First-principles data

- vanadium nickel silicide (VNiSi) [F-43m, No. 216]: PBEsol conventional cell volume 159.2 Å³, number of atoms in the cell 12, volume per atom 13.27 Å³